First-principles data

Ni$_2$PdSi$_4$ [R$\bar{3}$m] by r2SCAN with the coupling to phonons => r2SCAN electronic specific heat coefficient γ, including any spin-orbit correction 5.70 mJ/(mol K²)
RhGa$_3$ [Cmcm], spin-orbit: if heavy by r2SCAN with the coupling to phonons => r2SCAN electronic specific heat coefficient γ, including any spin-orbit correction 4.55 mJ/(mol K²)
Ru$_6$Ga$_5$Ge [Cmmm] by r2SCAN with the coupling to phonons => r2SCAN electronic specific heat coefficient γ, including any spin-orbit correction 41.68 mJ/(mol K²)
Ca$_3$Pd$_4$Ge$_4$ [Immm] by r2SCAN with the coupling to phonons => r2SCAN electronic specific heat coefficient γ, including any spin-orbit correction 15.59 mJ/(mol K²)
Si2B [I41/amd], spin-orbit: if heavy by r2SCAN with the coupling to phonons => r2SCAN electronic specific heat coefficient γ, including any spin-orbit correction 2.18 mJ/(mol K²)
Cu$_8$Al [I4/mmm] by r2SCAN with the coupling to phonons => r2SCAN electronic specific heat coefficient γ, including any spin-orbit correction 7.34 mJ/(mol K²)
TiV$_3$O [P4/mmm], spin-orbit: if heavy by r2SCAN with the coupling to phonons => r2SCAN electronic specific heat coefficient γ, including any spin-orbit correction 11.12 mJ/(mol K²)
LiMg6Rh2 [P42/mnm] by r2SCAN with the coupling to phonons => r2SCAN electronic specific heat coefficient γ, including any spin-orbit correction 11.01 mJ/(mol K²)
Sc$_3$CuGa$_2$ [P$\bar{3}$m1] by r2SCAN with the coupling to phonons => r2SCAN electronic specific heat coefficient γ, including any spin-orbit correction 9.95 mJ/(mol K²)
ScTi3N4 [R-3m], spin-orbit: if heavy by r2SCAN with the coupling to phonons => r2SCAN electronic specific heat coefficient γ, including any spin-orbit correction 10.13 mJ/(mol K²)
Ni$_2$Si [I4/mmm] by r2SCAN with the coupling to phonons => r2SCAN electronic specific heat coefficient γ, including any spin-orbit correction 3.10 mJ/(mol K²)
Ti$_3$S$_4$ [P6$_3$/m], spin-orbit: if heavy by r2SCAN with the coupling to phonons => r2SCAN electronic specific heat coefficient γ, including any spin-orbit correction 5.41 mJ/(mol K²)
CaPd$_5$ [P6/mmm] by r2SCAN with the coupling to phonons => r2SCAN electronic specific heat coefficient γ, including any spin-orbit correction 17.67 mJ/(mol K²)